First-principles data

r2SCAN meta-GGA run on orthorhombic SmBS3 (No. 33), 600 K finished: lattice thermal conductivity (a) = 0.88 W/(m K), lattice thermal conductivity (b) = 0.81 W/(m K), lattice thermal conductivity (c) = 1.1 W/(m K)